[PBE] edgarite (FeNb3S6): unit cell volume = 335.0 Å³, number of atoms in the cell = 20
[PET-OMAD-S (machine-learned potential)] GeTe (space group P6_3/mmc, No. 194): volume of the unit cell (Z = 2) = 104.6 Å³
[r2SCAN] TaNbN (space group P4/nmm): cell volume V = 78.71 Å³, number of formula units Z = 2
[r2SCAN] V4C3 (space group R-3m, No. 166): unit cell volume (hexagonal axes) = 204.0 Å³, number of formula units Z = 3, volume per atom = 9.716 Å³
[r2SCAN] ScZrP (space group Pnma, No. 62): unit cell volume = 231.6 Å³, number of formula units Z = 4, volume per atom = 19.30 Å³
[r2SCAN] BaMn3S4 (space group Pa-3, No. 205): conventional cell volume (64 atoms) = 1582 Å³
[r2SCAN+rVV10] RbCoOBr2 (space group Pbcm, No. 57): unit cell volume = 509.0 Å³, number of atoms in the cell = 20
[vdW-DF2] Hf2TiSe6 (space group R-3, No. 148): volume of the conventional unit cell (hexagonal axes, 27 atoms) = 730.6 Å³
[SevenNet-l3i5 (machine-learned potential)] Li3SbO3 (space group I-43m): unit cell volume (Z = 8) = 661.3 Å³
[PET-MAD-S 1.6 (machine-learned potential)] Au (space group P6/mmm, No. 191): cell volume (1 atom) = 19.02 Å³, volume per atom = 19.02 Å³
[r2SCAN] RbCaBr3 (space group Pm-3m, No. 221): cell volume V = 182.9 Å³, number of atoms in the cell = 5
[r2SCAN+D3(BJ)] V2CdCl6 (space group C2/m, No. 12) (remark: not the ground state): unit cell volume = 408.9 Å³, number of formula units Z = 2
[r2SCAN] ScPt2Cd (space group P4/mmm, No. 123): unit cell volume (4 atoms) = 69.54 Å³
[optB86b-vdW] MnP-type PtGe (space group Pnma, No. 62): cell volume (8 atoms) = 132.4 Å³
[r2SCAN] MgBeSe2 (space group I-42d, No. 122): cell volume V (Z = 4) = 341.3 Å³
[r2SCAN] Ca3MgPd8 (space group R3m, No. 160): conventional cell volume (hexagonal axes, 36 atoms) = 659.9 Å³
[HSE06] Ba3CaO4 (space group Pm-3m, No. 221): volume of the unit cell = 157.1 Å³, number of formula units Z = 1
[r2SCAN+rVV10] CuInAsO3I (space group P-1, No. 2): unit-cell volume = 522.5 Å³, number of atoms in the cell = 28
[PET-OMat-S (machine-learned potential)] RuPd3Ge2Si2 (space group P4mm, No. 99): unit cell volume = 119.1 Å³, number of atoms in the cell = 8, volume per atom = 14.89 Å³
[HSE06] MgGePAs (space group I2_12_12_1, No. 24): cell volume V = 371.8 Å³, number of formula units Z = 4
[r2SCAN] CuPO3 (space group P2_12_12_1, No. 19): cell volume (Z = 4) = 279.0 Å³
[r2SCANh] Li5Sc4NbRh4CdSn5 (space group I-4): volume of the conventional unit cell (40 atoms) = 687.6 Å³
[r2SCAN+rVV10] GeW2O6 (space group P2_1/c, No. 14): unit cell volume = 375.8 Å³, number of formula units Z = 4
[PBEsol] KPt2Se3 (space group R-3m): unit cell volume (hexagonal axes, 36 atoms) = 910.3 Å³
[r2SCAN+D3(BJ)-ATM] Hf2CN (space group I4_1/amd, No. 141): cell volume (16 atoms) = 191.7 Å³, volume per atom = 11.98 Å³
[r2SCAN] Ta3NbC4 (space group Pm-3m, No. 221): conventional cell volume = 89.12 Å³, number of formula units Z = 1
[r2SCAN] Y2CaSe4 (space group Fd-3m, No. 227): volume of the conventional unit cell (56 atoms) = 1722 Å³
[r2SCAN+rVV10] Th2CoC2 (space group I4/mmm, No. 139): unit cell volume (Z = 2) = 174.5 Å³
[r2SCAN] InGaNAs (space group Pmm2): unit-cell volume (Z = 3) = 226.0 Å³
[r2SCAN+rVV10] HgAsO3 (space group P-31m, No. 162): unit-cell volume = 155.9 Å³, number of atoms in the cell = 10
[EAM (force field)] Ni3AgCu2Al2 (space group Pmmm, No. 47): cell volume (Z = 1) = 109.6 Å³
[r2SCAN+rVV10] Cu4(SO4)Se (space group P2_1/m, No. 11): unit-cell volume = 520.8 Å³, number of formula units Z = 4